r2SCAN+rVV10 with HSE06 band edges run on Cd₂ZnSe₂S in Cmc2₁, nitrogen-for-selenium substitution (NSe), in the growth regime where the defect forms most readily (remark: further charges may be stable) finished: formation energy (E_F = E_g/2) = 2.67 eV
DFT (r2SCAN) run on Ta-V-Mo-Ru compound TaVMoRu in P4mm finished: unscreened Drude plasma energy = 4.16 eV, lowest of the three principal unscreened plasma energies = 4.01 eV, energy of the lowest plasmon mode = 11.00 eV, localized surface plasmon resonance quality factor −ε_1/ε_2 at 633 nm = 0.03, fraction of incident sunlight absorbed by an opaque specimen = 36 %, visible transmittance T_vis at a film thickness of 10 nm = 12 %
DFT (r2SCAN) run on GaN channel with a Nd₀.₈Sc₀.₂O₁.₀₉N₀.₂₇ dielectric (remark: a learned potential made the glass) finished: dielectric layer mass density = 5.98 g cm⁻³, relative permittivity of the insulating film at optical frequencies = 4.62
r2SCAN+rVV10 run on potassium manganese plutonium sulfide (KMnPuS₃) in Cmcm finished: E above hull = 33 meV/atom, cohesive energy per atom = 4.54 eV atom⁻¹, mass per unit volume = 4.74 g cm⁻³, energy of formation including the spin-orbit interaction = -1.640 eV atom⁻¹
DFT (r2SCAN) run on AgBiCu2F8 in I422 finished: effective mass of electrons = 16.00 m₀
r2SCAN+U+rVV10 run on indium chromium fluoride (In₂Cr₃F₈) in P-1 finished: phonon cut-off frequency ν_max = 573 1/cm, highest LO phonon frequency at Γ = 573 1/cm, average phonon frequency = 234 1/cm, Debye temperature from the mean lattice vibrational frequency = 449 K, widest phononic band gap = 51 1/cm, zero-point energy correction = 43.6 meV/atom
DFT (r2SCAN) run on V-Fe-Ga compound V₂FeGa in F-43m finished: formation energy per atom = -0.19 eV atom⁻¹
MS-B86bl run on LaTiPt2Ge2 in P-3m1, on the lattice of LaScPt2Ge2 finished: mean density of states in a window of roughly ±0.2 eV centred on E_F = 0.656 states/eV per atom